1. tetragonal MgCa₄Sr [P4/mmm]: GAM unit-cell volume 239.8 Å³, number of atoms in the cell 6
2. monoclinic Al₃GaIn₂As₆ [C2/m]: PET-OMat-S (machine-learned potential) conventional cell volume (Z = 2) 499.9 Å³
3. monoclinic AgLu₂₂LaBa₁₂O₄₈ [Pm]: DFT (r2SCAN) cell volume V 1268 Å³, number of atoms in the cell 84
4. tetragonal PdLa₂Ge₂ [I4₁/amd]: DFT (PBEsol) cell volume (40 atoms) 956.4 Å³
5. rhombohedral Hf₄AgN₃ [R3̄m]: DFT (r2SCAN) cell volume V (hexagonal axes, 24 atoms) 331.4 Å³
6. cubic Lu₂CaO₄ [Fd3̄m]: DFT (r2SCAN) conventional cell volume (56 atoms) 837.5 Å³, volume per atom 14.95 Å³
7. orthorhombic AgLi₃Cl₄ [Pmn2₁]: DFT (r2SCAN) unit cell volume 349.4 Å³, number of formula units Z 2
8. triclinic Ga₉In₂YN₁₂ [P1]: DFT (PBE) volume of the unit cell (24 atoms) 310.6 Å³, volume per atom 12.94 Å³
9. Ti3NiAg2Al15 [Cm]: r2SCAN+rVV10 cell volume (42 atoms) 666.0 Å³
10. rhombohedral germanium monoselenide (GeSe) [R3̄m]: r2SCAN+rVV10 unit cell volume (hexagonal axes, Z = 6) 284.9 Å³
11. CaGe2S3 [P-3m1]: HISS cell volume (6 atoms) 126.3 Å³
12. InGaAlN3 [Imm2]: revTPSS unit cell volume 123.8 Å³, number of formula units Z 2
13. Hg2SeS [P3m1]: Stillinger-Weber (force field) conventional cell volume 106.3 Å³, number of atoms in the cell 4
14. monoclinic tellurium dioxide (TeO₂) [P2₁/c]: r2SCAN+rVV10 unit cell volume 357.6 Å³, number of atoms in the cell 24
15. monoclinic AmAg₅Ba₂S₆ [C2/m]: DFT (r2SCAN) conventional cell volume 659.7 Å³, number of formula units Z 2
16. trigonal Hf₂TaC₂Si [P3m1]: PET-OMat-S (machine-learned potential) unit cell volume (Z = 2) 168.2 Å³
17. face-centered cubic tantalum metal: DFT (PBEsol) unit cell volume 72.83 Å³, number of atoms in the cell 4
18. hexagonal AuMg₃ [P6₃/mmc]: EAM (force field) unit cell volume 181.7 Å³, number of atoms in the cell 8
19. HfV4CN4 [R3m]: DFT (PBEsol) unit-cell volume (hexagonal axes, Z = 3) 273.7 Å³
20. tetragonal GaFe [P4/mmm]: DFT (r2SCAN) volume of the conventional unit cell (2 atoms) 25.76 Å³
21. RbZn2Cl5 [C2]: hybrid DFT (HSE06) unit cell volume (Z = 2) 486.3 Å³
22. tetragonal Ru₂CoMgC [P4/mmm]: DFT (r2SCAN) unit cell volume (Z = 1) 61.95 Å³, volume per atom 12.39 Å³
23. orthorhombic RuHfPbSrO₆ [Pmmm]: MACE-MPA-0 (machine-learned potential) conventional cell volume (Z = 1) 135.1 Å³
24. tetragonal Au₃BaGe [P4/nmm]: DFT (PBEsol) volume of the unit cell (Z = 2) 228.7 Å³, volume per atom 22.87 Å³
25. tetragonal AlAuTe₂ [I4/mcm]: DFT (PBE) volume of the conventional unit cell (Z = 4) 424.2 Å³, volume per atom 26.51 Å³
26. orthorhombic HgTb₆Se₄ [Cmcm]: r2SCAN+rVV10 cell volume 1119 Å³, number of atoms in the cell 44
27. trigonal Ni₃IrCo₅ [P31m]: PET-OMat-S (machine-learned potential) volume of the conventional unit cell (9 atoms) 101.8 Å³
28. rhombohedral germanium monohydride (GeH) [R3̄m]: HSE06+D3 (remark: doubtful: it relaxed to a cell whose proportions differ from the given one's by over 8%) unit cell volume (hexagonal axes) 219.5 Å³, number of atoms in the cell 12
29. monoclinic Nb₁₆SnCa₇O₃₂ [Cm]: r2SCANh volume of the conventional unit cell (Z = 2) 1409 Å³
30. Fe2BrF5 [P4/mmm]: DFT (r2SCAN) conventional cell volume 131.4 Å³, number of formula units Z 1, volume per atom 16.42 Å³
31. orthorhombic zirconium dioxide (ZrO₂) [Pbcn]: hybrid DFT (HSE06) unit cell volume 148.9 Å³, number of formula units Z 4
32. Cd3Se2Te [P-3m1]: PET-OMat-S (machine-learned potential) unit cell volume 152.3 Å³, number of formula units Z 1